1. Al7Mg5O16 (space group P2/m): r2SCAN nearest neighbours (Al–O) 1.89 Å, nearest neighbours (Mg–O) 1.94 Å